Within r²SCAN+U, LiEuNiF6 in P-31c is found to have a m<sub>h</sub> (∥ ab) of 15 m_0 and a m<sub>h</sub>* (∥ c) of 13 m_0.

cesium cobalt iodide (Cs<sub>3</sub>CoI<sub>5</sub>) in Pnma was studied in r²SCAN+U+rVV10, where its m<sub>h</sub>* (∥ c) equals 2.1 m_0 and its m<sub>h</sub>* (∥ a) equals 5.8 m_0.

Within r²SCAN+rVV10, C7H3NO6U in P21/c is found to have a hole effective mass m<sub>h</sub>* at 9° from the (100) normal of 3.1 m_0, a m<sub>h</sub>* along b of 7.2 m_0 and a m<sub>h</sub> at 9° to [001] of 9.0 m_0.

monoclinic Cu<sub>2</sub>SiS<sub>3</sub> was studied in r2SCAN meta-GGA, where its hole mass 8° off the ab-plane normal equals 0.68 m_0, its m<sub>h</sub>* along b equals 1.7 m_0 and its hole mass 8° off the a-axis equals 2.8 m_0.

Within r²SCAN+rVV10, CsTl<sub>2</sub>BrF<sub>2</sub> in P2<sub>1</sub>/m is found to have a m<sub>h</sub>* along b of 2.2 m_0, a hole effective mass m<sub>h</sub>* at 8° from the (100) normal of 2.8 m_0 and a m<sub>h</sub> at 8° to [001] of 5.9 m_0.

strontium calcium manganese sulfide (SrCaMnS<sub>3</sub>) in Cmcm was studied in r2SCAN meta-GGA, where its m<sub>h</sub>* (∥ c) equals 1.6 m_0, its m<sub>h</sub>* along b equals 5.7 m_0 and its m<sub>h</sub>* (∥ a) equals 31 m_0.

tetragonal HgLi₂GeO₄ in I-42m, No. 121 was studied in r2SCAN meta-GGA, where its m<sub>h</sub> (∥ ab) equals 1.5 m_0 and its m<sub>h</sub>* (∥ c) equals 4.6 m_0.

Within r2SCAN meta-GGA, NaGe<sub>3</sub>P<sub>3</sub> in Pmc2<sub>1</sub> is found to have a m<sub>h</sub>* (∥ c) of 0.57 m_0, a m<sub>h</sub>* along b of 1.2 m_0 and a m<sub>h</sub>* (∥ a) of 1.7 m_0.

La<sub>2</sub>(CN<sub>2</sub>)<sub>3</sub> in C2/m was studied in r2SCAN meta-GGA, where its m<sub>h</sub>* (∥ c) equals 1.3 m_0, its hole effective mass along a* equals 16 m_0 and its m<sub>h</sub>* along b equals 22 m_0.

Within r2SCAN meta-GGA, AgSbSe<sub>2</sub>F<sub>6</sub> in C2/c is found to have a m<sub>h</sub>* (∥ c) of 3.1 m_0.

Within r2SCAN meta-GGA, ScTaPd2Sn2 in Pmn21 is found to have a m<sub>h</sub>* (∥ a) of 0.47 m_0, a m<sub>h</sub>* (∥ c) of 0.98 m_0 and a m<sub>h</sub>* along b of 5.0 m_0.

Within r²SCAN+rVV10, C<sub>4</sub>H<sub>7</sub>K<sub>3</sub>O<sub>12</sub>P<sub>2</sub> in P-1 is found to have an effective mass of holes in the [011] direction of 4.9 m_0 and a hole effective mass m<sub>h</sub>* at 18° from the (100) normal of 44 m_0.

C<sub>4</sub>H<sub>11</sub>NO<sub>6</sub>P<sub>2</sub> in P-1 was studied in r²SCAN+rVV10, where its hole mass 7° off the a-axis equals 2.4 m_0, its hole mass 8° off the ab-plane normal equals 2.8 m_0 and its effective hole mass at 6 degrees from the direction perpendicular to the a–c plane equals 11 m_0.

delafossite LaCuO<sub>2</sub> was studied in r2SCAN meta-GGA, where its m<sub>h</sub> (∥ ab) equals 6.0 m_0 and its m<sub>h</sub>* (∥ c) equals 1.9 m_0.

C<sub>12</sub>H<sub>24</sub>MgO<sub>2</sub> in P-1 was studied in r²SCAN+rVV10, where its m<sub>h</sub> at 6° to [001] equals 8.3 m_0.

Within r²SCAN+rVV10, C<sub>9</sub>H<sub>20</sub>Br<sub>4</sub>ClN in I-4 is found to have a m<sub>h</sub> (∥ ab) of 3.9 m_0 and a m<sub>h</sub>* (∥ c) of 2.1 m_0.

Within r2SCAN meta-GGA, RbAl(SeO<sub>4</sub>)<sub>2</sub> in P-3m1 is found to have a m<sub>h</sub> (∥ ab) of 2.8 m_0 and a m<sub>h</sub>* (∥ c) of 4.5 m_0.

Within r²SCAN+rVV10, beryllium tin antimonide (BeSnSb<sub>2</sub>) in I-42d is found to have a m<sub>h</sub> (∥ ab) of 0.23 m_0 and a m<sub>h</sub>* (∥ c) of 0.27 m_0.

Rh(O2)F4 in P-1 was studied in r²SCAN+rVV10, where its effective mass of holes at an angle of 3° to [10−1] equals 1.5 m_0 and its effective hole mass at 9 degrees from the direction perpendicular to the a–c plane equals 31 m_0.

Within r²SCAN+rVV10, Na<sub>2</sub>In<sub>2</sub>TeS<sub>3</sub> in C2 is found to have a hole effective mass m<sub>h</sub>* at 13° from the (100) normal of 0.49 m_0, a m<sub>h</sub>* along b of 1.4 m_0 and a m<sub>h</sub> at 13° to [001] of 1.6 m_0.

Within r²SCAN+rVV10, C<sub>4</sub>H<sub>10</sub>INO in P2<sub>1</sub>/c is found to have a hole effective mass along a* of 8.6 m_0, a m<sub>h</sub>* along b of 22 m_0 and a m<sub>h</sub>* (∥ c) of 40 m_0.

indium chloride (InCl<sub>5</sub>) in P2/m was studied in r²SCAN+rVV10, where its hole mass 20° off the a-axis equals 6.2 m_0, its hole mass 20° off the ab-plane normal equals 13 m_0 and its m<sub>h</sub>* along b equals 44 m_0.

Within r²SCAN+rVV10, mercuric bromide in Cmc2<sub>1</sub> is found to have a m<sub>h</sub>* (∥ c) of 1.4 m_0, a m<sub>h</sub>* along b of 2.0 m_0 and a m<sub>h</sub>* (∥ a) of 2.7 m_0.

Within r2SCAN meta-GGA, potassium erbium yttrium oxide (K<sub>3</sub>ErY<sub>2</sub>O<sub>6</sub>) in C2/m is found to have a m<sub>h</sub>* (∥ a) of 1.7 m_0, a m<sub>h</sub>* along b of 1.8 m_0 and an effective hole mass along the ab-plane normal of 7.0 m_0.

BaPtTeO<sub>6</sub> in P312 was studied in r2SCAN meta-GGA, where its m<sub>h</sub> (∥ ab) equals 8.6 m_0 and its m<sub>h</sub>* (∥ c) equals 5.5 m_0.

Within r2SCAN meta-GGA, Zn<sub>2</sub>(BO<sub>3</sub>)Cl in R-3c is found to have a m<sub>h</sub> (∥ ab) of 1.6 m_0 and a m<sub>h</sub>* (∥ c) of 17 m_0.

sodium molybdenum oxide (Na<sub>4</sub>MoO<sub>5</sub>) in P-1 was studied in r2SCAN meta-GGA, where its hole mass 2° off the a-axis equals 22 m_0.

CuSeO3 in C2/m was studied in r²SCAN+rVV10, where its m<sub>h</sub>* along b equals 1.8 m_0, its effective mass of holes at an angle of 11° to [10−1] equals 2.1 m_0 and its effective mass of holes at an angle of 6° to [101] equals 9.6 m_0.

Within r2SCAN meta-GGA, Nb<sub>3</sub>Sb(PO<sub>4</sub>)<sub>6</sub> in R3 is found to have a m<sub>h</sub> (∥ ab) of 9.5 m_0 and a m<sub>h</sub>* (∥ c) of 10 m_0.

Cs2LiTiF6 in C2/m was studied in r²SCAN+U, where its m<sub>h</sub> at 3° to [001] equals 46 m_0.

Within r²SCAN+rVV10, lithium thallium chloride (LiTlCl<sub>4</sub>) in P-42c is found to have a m<sub>h</sub> (∥ ab) of 2.6 m_0 and a m<sub>h</sub>* (∥ c) of 4.5 m_0.

Within r2SCAN meta-GGA, PoF4 in I41/amd is found to have a m<sub>h</sub> (∥ ab) of 2.5 m_0 and a m<sub>h</sub>* (∥ c) of 4.9 m_0.